First-principles data

C10H26Cu3N4O20 (P-1) / r2SCAN+U+rVV10 / Cu–O nearest-neighbor distance: 1.96 Å
Cs2Ag2SnTe4 (Fmm2) / r2SCAN+rVV10 / Sn–Te nearest-neighbor distance: 2.78 Å / Ag–Te nearest-neighbor distance: 2.79 Å / Cs–Ag nearest-neighbor distance: 3.78 Å
Li5USe5 (C2/m) / r²SCAN / Li–Se nearest-neighbor distance: 2.55 Å / U–Se nearest-neighbor distance: 2.72 Å
Pt4Ag2Au5 (P-1) / r²SCAN / shortest Pt–Pt distance: 2.72 Å / Pt–Au nearest-neighbor distance: 2.81 Å / shortest Au–Au distance: 2.82 Å / Ag–Au nearest-neighbor distance: 2.83 Å
Sn3SeS2 (C2/c) / r2SCAN+rVV10 / Sn–S nearest-neighbor distance: 2.84 Å / Sn–Se nearest-neighbor distance: 2.93 Å
Na2ZrSe3 (C2/m) / r²SCAN / Zr–Se nearest-neighbor distance: 2.70 Å / Na–Se nearest-neighbor distance: 2.86 Å
ErGa3 (Pm-3m) / r²SCAN / Er–Ga nearest-neighbor distance: 2.97 Å
CaY2S3 (P-3m1) / r²SCAN / Y–S nearest-neighbor distance: 2.72 Å / Ca–S nearest-neighbor distance: 2.81 Å